We ran r²SCAN on the (221) surface of Ba3Sc(CO3)F7 (Cmcm) (ending in F over O) and found that its calculated E_gap at the surface is 4.96 eV.
When the (010) surface of Ga7AlO12 (P-1) (ending in O over Ga, O and Ga) is calculated with r²SCAN, the calculated E_gap at the surface is 2.69 eV.
We ran r²SCAN on NbTiSbO6(01-1) (P-1, #2) (terminated by O (out of NbO) over O, O, Nb (out of NbO) and Sb) and found that its calculated E_gap at the surface is 2.59 eV.
We ran r²SCAN+rVV10 on C8H12MgN2O8(001) (P21/c, #14) (terminated by a half-occupied layer of O over H, 2 H, O, C, CHO, CH2N, MgC2O2, CH2N, CHO, C, O, 2 H, H, 2 O and H) and found that its calculated E_gap at the surface is 3.91 eV.